Within r2SCAN, Tl4CdHgS4 (P2/m, no. 10) is found to have an extinction coefficient at 193 nm of 1.867.
Within PBEsol, HgZn5S5Se (P3m1, no. 156) is found to have an extinction coefficient at 193 nm of 1.947.